sodium calcium neptunium bromide Na2CaNpBr8 [P2/m] by r²SCAN+U -> mean atoms-in-molecules (AIM) charge on Na 0.88 e, mean atoms-in-molecules (AIM) charge on Ca 1.58 e, mean atoms-in-molecules (AIM) charge on Np 2.20 e, mean atoms-in-molecules (AIM) charge on Br -0.69 e
yttrium iridium oxide Y2IrO6 [P42/mnm] by r2SCAN meta-GGA -> mean atoms-in-molecules (AIM) charge on Y 2.27 e, mean atoms-in-molecules (AIM) charge on Ir 2.36 e, mean atoms-in-molecules (AIM) charge on O -1.15 e
barium nickel gold nitride Ba2NiAuN [P4/mmm] by r2SCAN meta-GGA -> mean atoms-in-molecules (AIM) charge on Ba 1.24 e, mean atoms-in-molecules (AIM) charge on Ni 0.04 e, mean atoms-in-molecules (AIM) charge on Au -1.10 e, mean atoms-in-molecules (AIM) charge on N -1.42 e
chromium ruthenium arsenide CrRuAs2 [Pmn21] by r2SCAN meta-GGA -> mean atoms-in-molecules (AIM) charge on Cr 0.96 e, mean atoms-in-molecules (AIM) charge on Ru -0.05 e, mean atoms-in-molecules (AIM) charge on As -0.46 e
RbCsGeI4 [I4mm] by r²SCAN+rVV10 -> mean atoms-in-molecules (AIM) charge on Cs 0.83 e, mean atoms-in-molecules (AIM) charge on Rb 0.86 e, mean atoms-in-molecules (AIM) charge on Ge 0.74 e, mean atoms-in-molecules (AIM) charge on I -0.61 e
magnesium cobalt silicide Mg6Co16Si7 [Fm-3m] by r2SCAN meta-GGA -> mean atoms-in-molecules (AIM) charge on Mg 1.59 e, mean atoms-in-molecules (AIM) charge on Co -0.54 e, mean atoms-in-molecules (AIM) charge on Si -0.12 e
Hf-Fe-Al compound Hf4Fe3Al16 [P4/mmm] by r2SCAN meta-GGA -> mean atoms-in-molecules (AIM) charge on Hf 1.08 e, mean atoms-in-molecules (AIM) charge on Fe -3.95 e, mean atoms-in-molecules (AIM) charge on Al 0.47 e
CsH2Br3 [C2/c] by r²SCAN+rVV10 -> mean atoms-in-molecules (AIM) charge on Cs 0.86 e, mean atoms-in-molecules (AIM) charge on H 0.26 e, mean atoms-in-molecules (AIM) charge on Br -0.46 e
C3H5N5O6 [P-1] by r²SCAN+rVV10 -> mean atoms-in-molecules (AIM) charge on C 1.11 e, mean atoms-in-molecules (AIM) charge on H 0.48 e, mean atoms-in-molecules (AIM) charge on O -0.62 e, mean atoms-in-molecules (AIM) charge on N -0.40 e
Ce-Mn-Ni compound CeMnNi4 [F-43m] by r2SCAN meta-GGA -> mean atoms-in-molecules (AIM) charge on Ce 1.23 e, mean atoms-in-molecules (AIM) charge on Mn 0.54 e, mean atoms-in-molecules (AIM) charge on Ni -0.44 e
silver tantalum oxide Ag3TaO4 [C2/c] by r2SCAN meta-GGA -> mean atoms-in-molecules (AIM) charge on Ag 0.63 e, mean atoms-in-molecules (AIM) charge on Ta 2.77 e, mean atoms-in-molecules (AIM) charge on O -1.16 e
La2MgH8 [Immm] by r2SCAN meta-GGA -> mean atoms-in-molecules (AIM) charge on La 1.82 e, mean atoms-in-molecules (AIM) charge on Mg 1.70 e, mean atoms-in-molecules (AIM) charge on H -0.67 e